Pnma NiGe(001) on Fm-3m HoN(100) / r²SCAN+rVV10 with HSE06 band edges (remark: this method failed a lab check: a barrier's change between two metals on one substrate; 4f levels left out) / electron barrier: -0.30 eV / hole barrier: 1.13 eV
CaBe2N2 (I4/mcm, tetragonal) / r2SCAN / shear modulus: 70 GPa / Young's modulus: 176 GPa
CaSnGe2Se4 (P-4m2) / r²SCAN+rVV10 / magnetic moment: 0.00 μB/atom
ScCoPtAg (Pmmm) / LDA / density of states within about 0.4 eV of the Fermi level: 0.894 states/eV per atom / spin polarisation near the Fermi level: -66.24 % / largest spin moment on one atom: 0.831 μB
CuMnIn4S8 (R3m, rhombohedral), at T = 300 K / r2SCAN / median free path (heat carriers): 69 nm / median speed (heat carriers): 2.5 km/s / median lifetime (heat carriers): 23 ps
ZnPdPt2O6 (Cmmm, orthorhombic), at T = 300 K / r2SCAN / lattice thermal conductivity within one 100 nm grain (a): 8.2 W/(m K) / lattice thermal conductivity within one 100 nm grain (b): 7.4 W/(m K) / lattice thermal conductivity within one 100 nm grain (c): 16 W/(m K)
Ba3Mn2PtO9 (R-3m, rhombohedral) / r²SCAN+U / formation energy: -2.29 eV/atom
La4PtTe2S (P2/m, monoclinic) / r²SCAN+rVV10 / shear modulus: 28.9 GPa / Young's modulus: 75.5 GPa / Poisson ratio: 0.31 / density: 7.12 g/cm³ / hydrostatic bulk modulus: 64.4 GPa / universal anisotropy index: 0.84
HfNi4As4 (Pm, monoclinic) / r²SCAN+rVV10 / formation energy: -0.48 eV/atom
Pt2Cu5Ge (Pbam) / r2SCAN / density: 12.58 g/cm³ / energy above competing phases: 15 meV/atom / cohesive energy: 4.52 eV/atom / states at Fermi level: 0.36 per eV per atom
InSb2S4Cl (C2/m, monoclinic), S on the Cl site (S(Cl)) / HSE06 (remark: further charges may be stable) / transition level above valence band (+1/-1): 0.12 eV / transition level below conduction band (+1/-1): 2.08 eV
Mg2HgBe2S5 (I-4m2, tetragonal), under an applied pressure of 1.5 GPa / r2SCAN / static dielectric constant: 10.3
TaTiMoPd (P4mm, tetragonal), shear strain of +1.5% between the [100] and [001] directions / EAM (force field) / energy relative to the unstrained cell: 1.093 meV/atom / shear stress: 1.374 GPa
MoPd9Au2 (I4/mmm, tetragonal) / r2SCAN / density: 13.03 g/cm³ / mean distance to the nearest neighbour: 2.721 Å / lattice constant a: 5.628 Å / lattice constant c: 23.30 Å / mean distance from the Mo site to its 12 nearest neighbours: 2.744 Å
YSc3O6 (Ia-3, cubic), Mg substitutional on Y (Mg(Y)) / DD-RSH-CAM / transition level above valence band (+2/+1): 1.54 eV / transition level below conduction band (+2/+1): 5.53 eV / transition level above valence band (+1/0): 1.54 eV / transition level below conduction band (+1/0): 5.52 eV / transition level above valence band (0/-1): 1.82 eV / transition level below conduction band (0/-1): 5.24 eV
ScAl3 (R-3m, rhombohedral) / phonons alone in r²SCAN, at 300 K / mean free path of electrons at 300 K in r2SCAN, with any correction for spin-orbit coupling: 12.4 nm / phonon-limited resistivity at 300 K: 17.20 μΩ cm
SnAs (C2/m), (001) surface / r2SCAN / surface ionization energy: 5.17 eV
CsSnBr3 (P4/mbm) / M06-2X / calculated band gap: 3.40 eV
Fe2Se3S (Pm, monoclinic) / r²SCAN+rVV10 / calculated band gap: 0.82 eV
Pt5Cu (Cmmm, orthorhombic), in the Pt5Au lattice / LDA / density of states within about 0.2 eV of the Fermi level: 1.148 states/eV per atom
Fe2PtPd (Cmmm, orthorhombic) / EAM (force field) / bulk modulus: 194 GPa
Li6SrCa6 (Immm, orthorhombic) / r²SCAN with the coupling to phonons / Sommerfeld coefficient γ in r2SCAN: 27.16 mJ/(mol K²)
Sr3RuO6 (C2/m, monoclinic), -1.5% [100] uniaxial strain / PBEsol+DMFT / largest lasting moment of a d shell in the paramagnet: 1.460 μB / largest instantaneous moment of a d shell: 2.113 μB
RbRaF6 (P-3, trigonal) / r2SCAN (remark: doubtful: the cells may differ in a second way, such as a distortion that only some of them made, so their differences needn't come from the stated change) / density of states within about 0.4 eV of the Fermi level: 1.067 states/eV per atom
Sr2CuO2Br (R-3m, rhombohedral), H in an interstitial position (H(i)), under the most favorable growth conditions for the defect / r²SCAN with HSE06 band edges / formation energy with Fermi level in mid gap: 1.86 eV
C6H4N10S2Zn (C2/c, monoclinic), free holes / r²SCAN with spin–orbit coupling (remark: The undoped crystal's own electrons and holes change the coefficient by 10 μV/K or more up to 10¹⁸ per cm³ at 900 K, and the second set's often at heavier doping and lower temperature too. Those values hang on the gap, and on giving electrons and holes the same relaxation time. r2SCAN usually makes a gap too narrow. HSE06 gives these bands a gap of 2.39 eV; The holes are so heavy that they may hop rather than move in bands, which the calculation assumes) / highest power factor over relaxation time (300 K): 6.2 ×10¹⁰ W/(m K² s) / highest power factor over relaxation time (600 K): 7.6 ×10¹⁰ W/(m K² s) / highest power factor over relaxation time (900 K): 7.0 ×10¹⁰ W/(m K² s)
MgTi3O7 (P-1), (121) surface / r2SCAN / surface energy: 1.03 J/m2
Bi2FeSnO6 (P21/c, monoclinic) / r²SCAN+U / isochoric specific heat at 298 K: 0.303 J/(g K)
La3NiZn (C2/m, monoclinic) / r2SCAN / elastic constant (C44): 9.2 GPa / elastic constant (C55): 17.0 GPa / elastic constant (C66): 4.7 GPa / elastic constant (C15): -3.2 GPa / elastic constant (C25): -2.0 GPa / elastic constant (C35): 7.6 GPa
KYS2 (R-3m, rhombohedral), at T = 300 K / r²SCAN+rVV10 / frequency below which heat is carried in 100 nm grains (50%): 89 cm-1 / frequency below which heat is carried in 100 nm grains (90%): 167 cm-1
LuTa3O9 (P21/m, monoclinic), free holes / r²SCAN with spin–orbit coupling / highest power factor over relaxation time (600 K): 30 ×10¹⁰ W/(m K² s) / highest power factor over relaxation time (900 K): 29 ×10¹⁰ W/(m K² s)
Ba4CuPdSi6 (Fmm2, orthorhombic) / SevenNet-0 (machine-learned potential) / volume: 25.9 Å³/atom